Calculated properties

Calculations on a random alloy of Al0.492Rh0.508 in Fm-3m with r2SCAN yield a V/N of 14.1 Å³/atom.
With r2SCAN, we obtain for Ba2IrPt3Ge4 in P-4m2, No. 115 a Ba 5d partial density of states at the Fermi level per eV per Ba atom of 0.44, an Ir 5d partial density of states at the Fermi level per eV per Ir atom of 0.85, a Pt 5d partial density of states at the Fermi level per eV per Pt atom of 0.31, a Ge 4s partial density of states at the Fermi level per eV per Ge atom of 0.033 and a Ge 4p partial density of states at the Fermi level per eV per Ge atom of 0.44.